DFT results

[r2SCAN+U] Mg3MnO8B2 (C2/m): conventional cell volume = 261.8 Å³, number of atoms in the cell = 28